Computed values

When Ca2In2Ni in C2/m is calculated with r2SCAN meta-GGA, the unscreened Drude plasma energy is 3.72 eV, the lowest unscreened intraband plasma energy over electric-field directions is 2.45 eV, the lowest plasmon energy ħω_pl is 11.37 eV, the −Re(ε)/Im(ε) at a wavelength of 633 nm is 0.52, the solar-weighted absorptance of an optically thick sample is 37 % and the daylight transmittance of a 10 nm film is 32 %. When LaSc2Y2 in P4/mbm is calculated with r2SCAN meta-GGA, the unscreened Drude plasma energy is 1.99 eV, the lowest unscreened intraband plasma energy over electric-field directions is 1.84 eV, the lowest plasmon energy ħω_pl is 7.40 eV, the −Re(ε)/Im(ε) at a wavelength of 633 nm is 0.19, the solar-weighted absorptance of an optically thick sample is 41 % and the daylight transmittance of a 10 nm film is 23 %. We ran r2SCAN meta-GGA on CoMo2Ni in Pmmm and found that its unscreened Drude plasma energy is 5.29 eV, its lowest unscreened intraband plasma energy over electric-field directions is 4.52 eV, its lowest plasmon energy ħω_pl is 16.73 eV, its −Re(ε)/Im(ε) at a wavelength of 633 nm is 0.09, its solar-weighted absorptance of an optically thick sample is 33 % and its daylight transmittance of a 10 nm film is 13 %. When Ag4CuLa5 in P4/mmm is calculated with r2SCAN meta-GGA, the unscreened Drude plasma energy is 4.53 eV, the lowest unscreened intraband plasma energy over electric-field directions is 3.84 eV, the lowest plasmon energy ħω_pl is 10.76 eV, the −Re(ε)/Im(ε) at a wavelength of 633 nm is 0.27, the solar-weighted absorptance of an optically thick sample is 41 % and the daylight transmittance of a 10 nm film is 33 %. When Y2Ir3CuGa4 in P-4m2 is calculated with r2SCAN meta-GGA, the unscreened Drude plasma energy is 4.29 eV, the lowest unscreened intraband plasma energy over electric-field directions is 2.78 eV, the lowest plasmon energy ħω_pl is 15.84 eV, the −Re(ε)/Im(ε) at a wavelength of 633 nm is 0.41, the solar-weighted absorptance of an optically thick sample is 38 % and the daylight transmittance of a 10 nm film is 31 %. We ran r2SCAN meta-GGA on In3NiRu2Sc3 in P-62m and found that its unscreened Drude plasma energy is 3.42 eV, its lowest unscreened intraband plasma energy over electric-field directions is 2.92 eV, its lowest plasmon energy ħω_pl is 13.06 eV, its solar-weighted absorptance of an optically thick sample is 40 %, its daylight transmittance of a 10 nm film is 26 % and its hyperbolic bandwidth is 0.00 eV. When CMg2Ni6 in Fm-3m is calculated with r2SCAN meta-GGA, the unscreened Drude plasma energy is 2.01 eV, the lowest plasmon energy ħω_pl is 14.56 eV, the −Re(ε)/Im(ε) at a wavelength of 633 nm is 0.44, the solar-weighted absorptance of an optically thick sample is 38 %, the daylight transmittance of a 10 nm film is 35 % and the average imaginary part of the interband relative permittivity (800–2500 nm) is 62. When GeNbS2 in P63/mmc is calculated with r2SCAN meta-GGA, the unscreened Drude plasma energy is 3.97 eV, the lowest unscreened intraband plasma energy over electric-field directions is 2.24 eV, the solar-weighted absorptance of an optically thick sample is 53 %, the daylight transmittance of a 10 nm film is 35 %, the hyperbolic bandwidth is 0.31 eV and the average imaginary part of the interband relative permittivity (800–2500 nm) is 13.